First-principles data

| Formula | Space group | Method | Result |
|---|---|---|---|
| La₆AuSn₂ | P-62m | r²SCAN | G 17.1 GPa; E 45.7 GPa; Poisson's ratio 0.34; mass density 7.06 g/cm^3; K 46.7 GPa; Ranganathan–Ostoja-Starzewski anisotropy index 0.47 |
| Heusler Co₂HfSn | Fm-3m | r²SCAN | optical absorption per unit volume of a small spherical particle in water between 400 and 700 nm 7.6 μm²/μm³; optical absorption per unit volume of a small spherical particle in water between 700 and 1350 nm 2.8 μm²/μm³ |